DFT results

Crystal	Space group	Method	Result
CoPdS2	C2, #5	r²SCAN	volume of the unit cell 723.6 Å³; number of atoms in the cell 40
NbRu5Ti4	P4/m, #83	MACE-MPA-0 (machine-learned potential)	volume of the unit cell (10 atoms) 148.5 Å³
CaF4Mn	I4/mcm, #140	r²SCAN+U	volume of the unit cell 304.6 Å³; number of formula units Z 4; volume per atom 12.69 Å³
AtSe4W	P-1, #2	r²SCAN+rVV10	volume of the unit cell (12 atoms) 339.1 Å³
TiTa2Mo	P4/mmm	GGA-PBEsol	volume of the unit cell (4 atoms) 66.77 Å³
CdHg4S5	R3m	Stillinger-Weber (force field)	volume of the unit cell (hexagonal axes) 752.1 Å³; number of atoms in the cell 30; volume per atom 25.07 Å³
Be2Al5Si2As9	C2	HSE	volume of the unit cell (144 atoms) 3044 Å³
germanium monoxide	P2_1/c, #14	r²SCAN+rVV10	volume of the unit cell (8 atoms) 122.2 Å³
Ag2Cu2S4Ti	I-42m, #121	HSE	volume of the unit cell (18 atoms) 366.0 Å³; volume per atom 20.33 Å³
Al3CoSc3Sn2	P-62m, #189	optB88-vdW	volume of the unit cell 172.3 Å³; number of atoms in the cell 9
CSiW3	Cmcm, #63	GGA-PBEsol	volume of the unit cell 260.2 Å³; number of formula units Z 4
Cl6SeTl2	Fm-3m, #225	r²SCAN+rVV10	volume of the unit cell 935.3 Å³; number of formula units Z 4
Na3GdMn2O6	P-1	GGA-PBEsol	volume of the unit cell 143.5 Å³; number of formula units Z 1
Rh5Ta3	Cmmm, #65	BEEF-vdW	volume of the unit cell 250.1 Å³; number of formula units Z 2; volume per atom 15.63 Å³
N2PSTi4	P-6m2, #187	r²SCAN	volume of the unit cell 97.04 Å³; number of atoms in the cell 8; volume per atom 12.13 Å³
CdPSbSr2	Cmc2_1, #36	r²SCAN	volume of the unit cell 609.6 Å³; number of atoms in the cell 20
CrNb2CN2	I4/mmm	HSE	volume of the unit cell 124.3 Å³; number of formula units Z 2; volume per atom 10.36 Å³
CdMg5S2Se4	P1, #1	MACE-MPA-0 (machine-learned potential)	volume of the unit cell 315.7 Å³; number of atoms in the cell 12
NaPbIrH6	F-43m	GGA-PBEsol	volume of the unit cell 400.7 Å³; number of formula units Z 4
Ag3PtSc4	P4/mmm, #123	r²SCAN+SOC	volume of the unit cell (Z = 1) 154.5 Å³
F6MnRa2	P-3m1, #164	r²SCAN+U	volume of the unit cell 144.5 Å³; number of formula units Z 1; volume per atom 16.06 Å³
Zr4O4Te3S	Cm	r²SCAN+D3(BJ)	volume of the unit cell 452.1 Å³; number of atoms in the cell 24
Ag2BaLaSb2	P-3m1, #164	WC	volume of the unit cell (Z = 1) 170.5 Å³
BiIn4Sb3Sn4	Pm, #6	PET-MAD-S 1.6 (machine-learned potential)	volume of the unit cell (Z = 1) 360.8 Å³
CGeMgSe	Pmm2, #25	GGA-PBEsol	volume of the unit cell (Z = 1) 72.29 Å³
Cu4LiRh	F-43m, #216	LAK	volume of the unit cell 320.0 Å³; number of atoms in the cell 24
Co6Ga6Sc	Immm, #71	GGA-PBEsol	volume of the unit cell 332.0 Å³; number of formula units Z 2
Sr2MgAg3Al4	P-4m2	r²SCAN	volume of the unit cell (10 atoms) 226.3 Å³
MgO6Ru2	P312, #149	r²SCAN	volume of the unit cell 90.99 Å³; number of atoms in the cell 9
KMnSb	P4/nmm, #129	r²SCAN	volume of the unit cell 177.8 Å³; number of atoms in the cell 6
O8SnTi3	Immm, #71	PET-MAD-S 1.6+D3(BJ) (machine-learned potential)	volume of the unit cell 258.2 Å³; number of formula units Z 2
α-manganese molybdate	C2/m, #12	HSE	volume of the unit cell 693.6 Å³; number of formula units Z 8